DFT results

LiCu15InB15S32 (P-4); B3LYP; calculated energy gap: 3.46 eV
Ba2Bi3SbO8 (Cm); HSE06+D3(BJ); calculated energy gap: 3.72 eV
InAl2N3 (P3m1); PBEsol; calculated energy gap: 1.14 eV
Cs2Hg2NiBr8 (P-1); HSE06; calculated energy gap: 2.71 eV
Rb6Mg2O5 (P4_2/mnm); HSE06; calculated energy gap: 2.83 eV
BaAl2(P2O7)2 (P-1); r2SCAN; calculated energy gap: 6.34 eV
demicheleite-(Cl) (BiSCl); RPBE (remark: it relaxed far from the starting structure); calculated energy gap: 2.11 eV; vs experiment: band gap 1.89 eV (SbSI type)
Li2CaRhF8 (Cmmm); HSE06; calculated energy gap: 2.33 eV
Y8GeTe4S3 (R-3m); r2SCAN+rVV10; calculated energy gap: 0.00 eV
In3GaSe3S (Cm), +2% biaxial (100) strain at constant perpendicular cell length; r2SCAN+D3(BJ); calculated energy gap: 0.68 eV
SnC (P6_3mc), under uniaxial strain of +1.6% in the [11-20] direction, other dimensions fixed; LDA; calculated energy gap: 0.86 eV
Na3SmSb2 (Ia-3); HSE06 (remark: 4f levels left out); calculated energy gap: 1.86 eV
W3S8O (Cmmm), at p = 2 GPa; r2SCAN+SOC; calculated energy gap: 0.00 eV
ZrMnSb (Pnma); r2SCAN; calculated energy gap: 0.00 eV
LiZrRhSn (F-43m), biaxially strained by -2.25% in the (001) plane; GW (G0W0 from HSE06); calculated energy gap: 1.63 eV
Cs3SbO4 (Imm2); SCAN0; calculated energy gap: 5.38 eV